Computed values

| formula | symmetry | theory | result |
|---|---|---|---|
| Mg3Sb2P4 | P-43m | PBEsol | unit-cell volume (9 atoms) 227.8 Å³ |
| RbLi₂F₃ (rubidium lithium fluoride) | I4/mmm | r2SCAN | unit-cell volume 145.5 Å³; number of atoms in the cell 12 |
| titanite-type NaFe(AsO₄)F | - | r2SCAN+U | unit-cell volume (32 atoms) 388.5 Å³; volume per atom 12.14 Å³ |
| PbGe₂SiO₈ | Cmmm | MACE-MPA-0+D3(BJ) (machine-learned potential) | unit-cell volume 244.9 Å³; number of atoms in the cell 24 |
| Hf₅NbC₆ (hafnium niobium carbide) | C2/m | r2SCAN | unit-cell volume 292.8 Å³; number of formula units Z 2 |
| BAl₃Sb₂As₂ | Cmm2 | PET-OMat-S (machine-learned potential) | unit-cell volume (Z = 2) 383.0 Å³ |
| SnB₂TiS₆ | R3̄ | TM | unit-cell volume (hexagonal axes) 591.9 Å³; number of atoms in the cell 30 |
| HfRh3 | Pm-3m | r2SCAN0 | unit-cell volume (Z = 1) 58.84 Å³; volume per atom 14.71 Å³ |
| Ge4Ga4Bi4SeS3 | P3m1 | r2SCAN+D3(BJ) | unit-cell volume 430.8 Å³; number of atoms in the cell 16 |
| RbNbSe₃ (rubidium niobium selenide) | P2₁2₁2₁ | r2SCAN+rVV10 | unit-cell volume (Z = 4) 551.0 Å³; volume per atom 27.55 Å³ |
| MgTe | Cmc21 | PET-OMAD-S (machine-learned potential) | unit-cell volume (Z = 4) 266.7 Å³ |
| triclinic CuWO₄ | P1̄ | r2SCAN+U | unit-cell volume (Z = 2) 133.7 Å³; volume per atom 11.14 Å³ |
| MgIn₂S₄ (magnesium indium sulfide) | I4̄2m | HSE06 | unit-cell volume (14 atoms) 358.4 Å³ |
| B1 CdS | - | RPBE | unit-cell volume 173.0 Å³; number of atoms in the cell 8; volume per atom 21.62 Å³ |
| MgO | R3m | PBEsol | unit-cell volume (hexagonal axes, Z = 12) 286.8 Å³ |
| Cs₄VCl₆ (cesium vanadium chloride) | R3̄c | r2SCAN+rVV10 | unit-cell volume (hexagonal axes, 66 atoms) 2241 Å³ |
| intermetallic ZrPdZn₂ | Imm2 | r2SCAN+D3(BJ) | unit-cell volume 126.1 Å³; number of formula units Z 2 |
| intermetallic Ti₆VZn₃Al₁₈ | R3̄ | r2SCAN | unit-cell volume (hexagonal axes) 1276 Å³; number of atoms in the cell 84 |
| InAlNSb | P222₁ | PBEsol | unit-cell volume 165.6 Å³; number of atoms in the cell 8; volume per atom 20.70 Å³ |
| EuBr₃·6H₂O | P2/c | r2SCAN+rVV10 | unit-cell volume (44 atoms) 536.4 Å³ |
| RbKNaAs (rubidium potassium sodium arsenide) | P6₃mc | LC-ωPBE | unit-cell volume (Z = 2) 267.5 Å³; volume per atom 33.44 Å³ |
| Au₂CuPS₄ | I4̄ | SCAN+rVV10 | unit-cell volume 303.7 Å³; number of formula units Z 2 |
| SrMgAuSi₂ (strontium magnesium gold silicide) | I4̄m2 | r2SCAN | unit-cell volume 204.5 Å³; number of formula units Z 2 |
| TaNi3 | Pmmn | r2SCAN | unit-cell volume 96.14 Å³; number of atoms in the cell 8 |
| Y5TaN6 | C2/m | r2SCAN | unit-cell volume (Z = 2) 327.4 Å³ |
| double perovskite Ba₂CdWO₆ | Fm3̄m | PBEsol | unit-cell volume (40 atoms) 578.8 Å³ |
| ordered NbAs₀.₅P₀.₅ | Pc | PET-OMat-S+D3(BJ) (machine-learned potential) | unit-cell volume (8 atoms) 131.5 Å³; volume per atom 16.43 Å³ |
| CaCu₄P₂ (calcium copper phosphide) | R3̄m | MACE-MPA-0 (machine-learned potential) | unit-cell volume (hexagonal axes, Z = 3) 313.9 Å³ |
| La₃YO (lanthanum yttrium oxide) | Pm3̄m | SevenNet-l3i5 (machine-learned potential) | unit-cell volume 140.8 Å³; number of formula units Z 1 |
| CoNiW₂Sb₄ (cobalt nickel tungsten antimonide) | P3̄m1 | rMS-RPBEl | unit-cell volume 146.6 Å³; number of atoms in the cell 8 |
| InGa4P2N2Sb | Cm | PET-OMAD-S (machine-learned potential) | unit-cell volume 365.7 Å³; number of atoms in the cell 20 |
| TlAgHg₂Te₄ (thallium silver mercury telluride) | I4̄2m | r2SCAN | unit-cell volume (16 atoms) 566.2 Å³ |